TaMnNi14 [P4/mmm] by r2SCAN meta-GGA → μ_0M 0.73 T, spin polarization at E_F -64 %
Hf2Pd4In3 [P-3m1] by r2SCAN meta-GGA → L* (CIELAB colour) 73, color coordinate a* 0.00, color parameter b* 2, CIELAB chroma C* 2
CuAuAl2Te4 [I-4] by HSE06 with spin–orbit coupling → intrinsic σ/τ at 900 K 0.00017 ×10¹⁸ per Ω m s
LuNi4Cd [F-43m] by r2SCAN meta-GGA → Lu 5d PDOS at E_F (states/eV/Lu atom) 0.20, Lu 4f PDOS at E_F (states/eV/Lu atom) 0.004, Ni 3d PDOS at E_F (states/eV/Ni atom) 0.83, Cd 4d PDOS at E_F (states/eV/Cd atom) 0.006
lüneburgite (Mg3[BPO4(OH)3]2·6H2O) by r²SCAN+rVV10 shifted to the HSE06 gap → direct absorption onset at α = 1 μm⁻¹ 8.05 eV, calculated absorption onset relative to the band gap 0.86 eV, direct absorption onset at α = 10 μm⁻¹ 8.77 eV, direct contribution to the absorption coefficient at 589 nm 0.00 per μm, ideal solar cell efficiency for a 0.5 μm thick absorber with direct absorption only 0.0 %
LaY5Al4 [P4/mmm] by r2SCAN meta-GGA → La 5d PDOS per atom integrated over occupied states 2.5, normalized first moment of the occupied La 5d projected density of states about E_F -0.94 eV, La 4f PDOS per atom integrated over occupied states 0.1, normalized first moment of the occupied La 4f projected density of states about E_F -0.51 eV, Y 4d PDOS per atom integrated over occupied states 2.1, normalized first moment of the occupied Y 4d projected density of states about E_F -1.87 eV
La4MgGa2 [R-3m] by r2SCAN meta-GGA → L* (CIELAB colour) 79, color coordinate a* 0.00, color parameter b* -5, CIELAB chroma C* 5
MgZr6O12 [R-3] by r2SCAN meta-GGA → Zr 4d PDOS per atom integrated over occupied states 1.9, normalized first moment of the occupied Zr 4d projected density of states about E_F -6.69 eV, O 2p PDOS per atom integrated over occupied states 5.0, normalized first moment of the occupied O 2p projected density of states about E_F -6.46 eV